{"compound": "NbNi2CoAl2", "space_group": "Pmma, orthorhombic", "method": "SevenNet-0 (machine-learned potential)", "volume of the conventional unit cell (Z = 2) [Å³]": 152.1}